Computed values

1. chalcopyrite InLiTe2, hydrogen interstitial defect: r²SCAN+rVV10, against HSE06's band edges donor CTL below the CB minimum 1.00 eV, acceptor transition level relative to the valence band maximum 1.31 eV, deepest defect transition level, from the nearer of the VBM and CBM 1.00 eV, ΔE_form(H_i, q = +1) at the VBM 0.76 eV
2. 2H-SiC, iridium atom occupying a silicon lattice site: r²SCAN, against HSE06's band edges donor CTL below the CB minimum 1.28 eV, acceptor transition level relative to the valence band maximum 2.45 eV, deepest defect transition level, from the nearer of the VBM and CBM 1.28 eV
3. monoclinic V3LaO9 (space group P21/m, no. 11), tungsten atom occupying a vanadium lattice site: r²SCAN, against HSE06's band edges donor CTL below the CB minimum 0.87 eV, deepest defect transition level, from the nearer of the VBM and CBM 0.87 eV, defect PL peak position 2.56 eV, classical energy barrier to non-radiative capture at the defect 2.11 eV
4. monoclinic Ti5BaO11 (space group P21/c, no. 14), chromium atom occupying a titanium lattice site: r²SCAN, against HSE06's band edges donor CTL below the CB minimum 2.35 eV, acceptor transition level relative to the valence band maximum 2.33 eV, deepest defect transition level, from the nearer of the VBM and CBM 1.96 eV
5. cubic Cd3MgTe4 (space group P-43m, no. 215), lithium interstitial defect: a hydrogen-like model (on r²SCAN+rVV10's band mass) (remark: a hydrogen-like estimate) donor CTL below the CB minimum 0.02 eV, deepest defect transition level, from the nearer of the VBM and CBM 0.02 eV
6. AgCd2GaTe4 (space group I-42m), interstitial H: r²SCAN+rVV10, against HSE06's band edges donor CTL below the CB minimum 0.58 eV, acceptor transition level relative to the valence band maximum 0.83 eV, deepest defect transition level, from the nearer of the VBM and CBM 0.58 eV, ΔE_form(H_i, q = +1) at the VBM 1.03 eV
7. cubic TiNa8As4 (space group Fd-3m, no. 227), hydrogen interstitial defect: r²SCAN, against HSE06's band edges donor CTL below the CB minimum 1.14 eV, deepest defect transition level, from the nearer of the VBM and CBM 0.63 eV, acceptor transition level relative to the valence band maximum 0.63 eV
8. rhombohedral AlLaO3 (space group R-3c, no. 167), silver interstitial defect: r²SCAN, against HSE06's band edges donor CTL below the CB minimum 0.20 eV, deepest defect transition level, from the nearer of the VBM and CBM 1.81 eV
9. tetragonal Cd3Te2Br2 (space group P-4m2, no. 115), selenium atom occupying a bromine lattice site: r²SCAN+rVV10, against HSE06's band edges donor CTL below the CB minimum 1.24 eV, acceptor transition level relative to the valence band maximum 0.72 eV, deepest defect transition level, from the nearer of the VBM and CBM 0.72 eV
10. β-TiAl2O5 (space group Cmcm, no. 63), chromium atom occupying an aluminum lattice site: r²SCAN, against HSE06's band edges donor CTL below the CB minimum 2.61 eV, deepest defect transition level, from the nearer of the VBM and CBM 2.14 eV
11. Sr2Ga2O5 (space group Pbca), interstitial F: r²SCAN, against HSE06's band edges donor CTL below the CB minimum 3.37 eV, deepest defect transition level, from the nearer of the VBM and CBM 1.51 eV, acceptor transition level relative to the valence band maximum 1.51 eV
12. tetragonal SnCa2SrTe4 (space group I4/mmm, no. 139), hydrogen interstitial defect: r²SCAN, against HSE06's band edges donor CTL below the CB minimum 0.67 eV, acceptor transition level relative to the valence band maximum 0.63 eV, deepest defect transition level, from the nearer of the VBM and CBM 0.63 eV, ΔE_form(H_i, q = +1) at the VBM 1.18 eV
13. M'-TaYO4 (space group P2/c, no. 13), cerium atom occupying a tantalum lattice site: r²SCAN, against HSE06's band edges donor CTL below the CB minimum 5.05 eV, acceptor transition level relative to the valence band maximum 1.22 eV, deepest defect transition level, from the nearer of the VBM and CBM 1.22 eV, defect PL peak position 3.94 eV, classical energy barrier to non-radiative capture at the defect 7.48 eV
14. monoclinic MoY2O6, hydrogen interstitial defect: r²SCAN, against HSE06's band edges donor CTL below the CB minimum 0.99 eV, deepest defect transition level, from the nearer of the VBM and CBM 0.99 eV, formation energy of H_i⁺ at the VBM relative to H2 gas -1.62 eV
15. AlTiO2(AsO4) (space group C2), interstitial F: r²SCAN, against HSE06's band edges donor CTL below the CB minimum 2.59 eV, deepest defect transition level, from the nearer of the VBM and CBM 1.96 eV, acceptor transition level relative to the valence band maximum 1.96 eV
16. skutterudite CoAs3, copper interstitial defect: r²SCAN, against HSE06's band edges donor CTL below the CB minimum 0.29 eV, acceptor transition level relative to the valence band maximum 0.32 eV, deepest defect transition level, from the nearer of the VBM and CBM 0.29 eV
17. PdSi64 (space group P-43m), interstitial Cd: r²SCAN, against HSE06's band edges donor CTL below the CB minimum 0.51 eV, deepest defect transition level, from the nearer of the VBM and CBM 0.51 eV
18. trigonal Bi2Sr2Se5 (space group P-3m1, no. 164), lithium interstitial defect: a hydrogen-like model (on r²SCAN+rVV10's band mass) (remark: a hydrogen-like estimate) donor CTL below the CB minimum 0.01 eV, deepest defect transition level, from the nearer of the VBM and CBM 0.01 eV
19. InAlN2 (space group Pmc21), interstitial Be: a hydrogen-like model (on r²SCAN's band mass) (remark: a hydrogen-like estimate) donor CTL below the CB minimum 0.03 eV, deepest defect transition level, from the nearer of the VBM and CBM 0.11 eV
20. tetragonal Bi3O2Se3 (space group I4/mmm, no. 139), chlorine interstitial defect: r²SCAN+rVV10, against HSE06's band edges donor CTL below the CB minimum 0.19 eV, acceptor transition level relative to the valence band maximum 0.70 eV, deepest defect transition level, from the nearer of the VBM and CBM 0.19 eV
21. α-TaBiO4, tin atom occupying a tantalum lattice site: r²SCAN, against HSE06's band edges donor CTL below the CB minimum 3.90 eV, acceptor transition level relative to the valence band maximum 0.69 eV, deepest defect transition level, from the nearer of the VBM and CBM 0.69 eV
22. NaNbO3 (space group P212121), Na vacancy: r²SCAN, against HSE06's band edges donor CTL below the CB minimum 2.69 eV, acceptor transition level relative to the valence band maximum 1.00 eV, deepest defect transition level, from the nearer of the VBM and CBM 1.00 eV
23. tetragonal AlMg2AgTe4 (space group I-42m, no. 121), iron interstitial defect: r²SCAN+rVV10, against HSE06's band edges donor CTL below the CB minimum 0.72 eV, acceptor transition level relative to the valence band maximum 2.12 eV, deepest defect transition level, from the nearer of the VBM and CBM 0.72 eV
24. weberite-type TaLa3O7, manganese atom occupying a tantalum lattice site: r²SCAN, against HSE06's band edges donor CTL below the CB minimum 4.07 eV, acceptor transition level relative to the valence band maximum 0.92 eV, deepest defect transition level, from the nearer of the VBM and CBM 2.22 eV